First-principles data

Mg2TlSn2As5 (space group C2221) | HSE06 | calculated E_gap 0.89 eV
monoclinic C4H5AgN4O3 (space group P2_1, No. 4) | r²SCAN+rVV10 | calculated E_gap 2.30 eV
orthorhombic Fe5Ir (space group Amm2, No. 38) | HSE06 | calculated E_gap 0.00 eV
monoclinic O6Pb2SnZr (space group Pm, No. 6), (001) in-plane biaxial strain of +1.5%, no out-of-plane cell relaxation | HSE06@PBE | calculated E_gap 3.52 eV
tetragonal H4PdSr2 (space group I4/mmm, No. 139), with the lattice vectors of Ba2PdH4 | r2SCAN | calculated E_gap 1.01 eV
Cs4RbCuO2Te (space group P4/mmm) | evGW0@r²SCAN | calculated E_gap 1.95 eV
monoclinic HfO6Pb2 (space group P2_1/c, No. 14) | r²SCAN+rVV10 | calculated E_gap 1.12 eV
cubic Ba2NpO6Zn (space group Fm-3m, No. 225) | HSE06 | calculated E_gap 3.75 eV
hexagonal B2Ir3U (space group P6/mmm, No. 191) | r2SCAN | calculated E_gap 0.00 eV; vs observed: B2Ir3U (phase not stated): band gap 0 eV (a metal, no gap)
zinc-blende CdSe (space group F-43m), +0.8% biaxial strain in the (110) plane | HSE06 | calculated E_gap 1.43 eV; vs observed: unstrained CdSe (zincblende, F-43m): band gap 1.67 eV
CsBeAs (space group P-6m2) | GW (G0W0@PBE) | calculated E_gap 1.53 eV
orthorhombic InLa3S6 (space group P2_12_12, No. 18) | HSE06 | calculated E_gap 1.82 eV
cubic Pt2Si (space group Fm-3m, No. 225) | TM | calculated E_gap 0.00 eV
C8H11N5 (space group P-1) | HSE06 | calculated E_gap 4.34 eV
tetragonal BiHfO5Y (space group P4mm, No. 99) | r²SCAN+rVV10 | calculated E_gap 2.91 eV
monoclinic EuHO5S (space group P2_1/c, No. 14) | HSE06 | calculated E_gap 2.99 eV
orthorhombic BaCuSe4Sn2 (space group Cmcm, No. 63) | HSE06 | calculated E_gap 0.00 eV
colusite Cu13Ge3S16W | HSE06 | calculated E_gap 0.00 eV
Fr2CuNbS4 (space group Fddd) | r²SCAN+rVV10 | calculated E_gap 1.90 eV
Mg0.625V0.375S (space group Fm-3m, No. 225), randomly mixed alloy | HSE06 | calculated E_gap 2.88 eV
tetragonal ordered Ta0.8Nb0.2C (space group I4/m, No. 87), (001) face, d_slab = 4.4 Å | HSE06 | calculated E_gap 0.00 eV
orthorhombic As3Ca2Pd3 (space group Immm, No. 71) | r2SCAN | calculated E_gap 0.00 eV
trigonal NiPdSr6 (space group P-31c, No. 163) | r2SCAN | calculated E_gap 0.00 eV
Ta2CO7 (space group P-1) | r²SCAN+rVV10 | calculated E_gap 3.55 eV